Calculated properties

[r2SCAN] MgZn4Al2 in I4/mmm: abs. cross section per particle volume (small sphere in water, 400–700 nm) = 5.1 μm²/μm³, abs. cross section per particle volume (small sphere in water, 700–1350 nm) = 1.7 μm²/μm³
[r2SCAN] ScPd2Au in P4/mmm, #123: real part of the dielectric function at 633 nm = 13, ε_2 at 633 nm = 37
[r2SCAN] HfNb3 in Cmcm, #63: shortest Nb–Nb distance = 2.80 Å, shortest Hf–Nb distance = 2.94 Å
[HSE06] ordered PbSe0.5Te0.5 in R3m, #160: enthalpy of formation = -0.47 eV per atom
[r2SCAN] pyrochlore terbium titanate: Fröhlich α (electrons) = 2.48, e⁻ polaron binding energy = 201 meV, e⁻ polaron eff. mass = 1.7 m0, mean polar LO phonon energy = 78 meV
[r2SCAN+rVV10] LaOI in P4/nmm, at 300 K: median phonon group velocity (heat-carrying modes, κ_max direction) = 1.8 km s⁻¹, median relaxation time of heat-carrying phonons along the highest-κ direction = 16 ps
[vdW-DF-cx] NaLi2Y3S6 in C2/m, #12: cell volume per atom = 20.8 Å^3/atom
[r2SCAN] Sc5Ni2Sb in I4/mcm, #140: total spin mag. moment incl. SO coupling = 0.29 μB per formula unit
[r2SCAN] lithium ruthenate (Li2RuO3) in C2/m, #12: maximum sphere-projected spin moment = 0.58 Bohr magnetons
[HSE06] Ag3LaGa2O6 in C2/m, #12, -1% [100] uniaxial strain: calculated band gap E_g = 2.27 eV
[r2SCAN + spin-orbit coupling] LaMnNiP2 in I-4m2, #119: Ni orbital magnetic moment (spin quantization axis along c) = 0.004 Bohr magnetons, local orbital moment on Ni for spin quantisation along the a axis = 0.009 Bohr magnetons
[r2SCAN+rVV10] HoPSe2S2 in P-1, #2: CBM effective mass = 0.93 m0
[r2SCAN] C15 CaIr2 in Fd-3m: real part of the dielectric function at 633 nm = -17, ε_2 at 633 nm = 38
[SOGGA] TiCo4Ge3 in I4/mmm: average DOS within approximately ±0.2 eV of the Fermi level = 0.914 states/eV per atom, spin polarisation near the Fermi level = -49.13 %, maximum atom-resolved spin moment = 0.655 Bohr magnetons
[r2SCAN] ZrMn4Ni15 in P4/mmm, #123 (remark: the magnetic order is undecided): net magnetic moment μ = 1.11 μB per atom
[r2SCAN+U] KU2(PO4)3 in R-3c, #167: CBM effective mass = 13.00 m0
[r2SCAN] ZrPdPt4 in Cmcm, #63: bulk elastic modulus = 232 GPa
[r2SCAN] Mg8IrGa2 in C2/m: calculated band gap E_g = 0.00 eV
[LDA] CuZnF5 in C2/c, #15, O replacing F (site 1 of 3), 1 out of 20 (remark: not the ground state; doubtful: it includes the strain energy of another functional's geometry): energy of substitution = 2.79 eV
[r2SCAN] C, Zn migration by the interstitial mechanism, diamond-cubic, charge +2: three-dimensional diffusion barrier = 0.65 eV
[r2SCAN] YCoZn4 in F-43m, #216: CIE L* = 81, color coordinate a* = 0.00, CIELAB b* = -1, C*_ab = 1
[Boltzmann equation in the hybrid HSE06] palladium(II) selenate (PdSeO4) in C2/c, #15, temperature: 300: average lattice thermal conductivity at 300 K from the Boltzmann transport equation (HSE06) = 6.27 W/(m K), lowest directional lattice thermal conductivity at 300 K from the Boltzmann transport equation with HSE06 = 3.47 W/(m K), HSE06 Boltzmann-transport lattice thermal conductivity anisotropy (highest/lowest direction) at 300 K = 2.50, average phonon broadening relative to mode frequency at 300 K from the BTE with the HSE06 hybrid functional = 2.29 %, κ_C/(κ_P + κ_C) at 300 K (phonon BTE, HSE06) = 4.38 %
[HSE06+D3(BJ)] GaSH in P1, #1, As replacing S (site 1 of 2), 1 out of 8: calculated maximum bandgap in the neighbourhood of the Fermi energy = 1.771 eV, calculated energy of the lowest unoccupied state relative to the highest occupied state = 0.590 eV, total magnetic moment per cell = 1 Bohr magnetons, maximum atom-resolved spin moment = 0.265 Bohr magnetons
[r2SCAN] AgNi2PdO4 in C2/m: cell volume per atom = 11.0 Å^3/atom